DFT results

monoclinic S4TiV (space group No. 10) by PBEsol+DMFT -> Sommerfeld coefficient γ 16.266 mJ/(mol K²)
cubic CoNSc3 (space group No. 221) by PBEsol+DMFT -> Sommerfeld coefficient γ 34.485 mJ/(mol K²)
orthorhombic Co3MoRu4 (space group No. 35) by PBEsol+DMFT -> Sommerfeld coefficient γ 36.592 mJ/(mol K²)
trigonal Co10MoNb (space group No. 149), at p = 1.5 GPa by PBEsol+DMFT -> Sommerfeld coefficient γ 87.53 mJ/(mol K²)
rhombohedral CoPd5 (space group No. 155), biaxially strained by -3% in the (0001) plane by PBEsol+DMFT -> Sommerfeld coefficient γ 82.02 mJ/(mol K²)
cubic Cr3W5 (space group No. 229) by PBEsol+DMFT -> Sommerfeld coefficient γ 13.880 mJ/(mol K²)
B2 AlRu (space group No. 221), [001], [110] shear strain component = +4.5% by PBEsol+DMFT -> Sommerfeld coefficient γ 4.578 mJ/(mol K²)
Zr3FeAl3Si2 (space group P-62m), (10-10) surface, 5.7 Å film by PBEsol+DMFT -> Sommerfeld coefficient γ 17.631 mJ/(mol K²)